crystal; symmetry; theory; result
tetragonal Na3AuI2; #139; r2SCAN+D3(BJ); "cell volume V 364.7 Å³; number of formula units Z 2"
RbTl7Mn2O6; C2/m; PBE+U; cell volume V (32 atoms) 714.6 Å³
PtCd; P4/nmm; r2SCAN; "cell volume V 70.22 Å³; number of formula units Z 2"
1T-TaSe2; -; r2SCAN+rVV10; "cell volume V 66.64 Å³; number of atoms in the cell 3"